DFT results

L12 FePt₃ (Pm-3m); r2SCAN+DMFT at 600 K with a fixed double counting; magnetic-ion share of the DMFT DOS at the gap edge where that share is smaller (0 if gapless or if a wide band sets the gap): 0.00 %; site-averaged persistent magnetic moment μ_Fe in DMFT: 2.86 μB
W₂Mo₂Mn₃ (P6/mmm), double counting: fixed, bands: pbesol, kelvin: 600; PBEsol+DMFT at 600 K with a fixed double counting; magnetic-ion share of the DMFT DOS at the gap edge where that share is smaller (0 if gapless or if a wide band sets the gap): 0.00 %
MnGa2 (P4/mmm); r2SCAN+DMFT at 600 K with a fixed double counting; magnetic-ion share of the DMFT DOS at the gap edge where that share is smaller (0 if gapless or if a wide band sets the gap): 0.00 %
ZrNb₇ (R-3m); PBEsol+DMFT at 600 K with a fixed double counting; magnetic-ion share of the DMFT DOS at the gap edge where that share is smaller (0 if gapless or if a wide band sets the gap): 0.00 %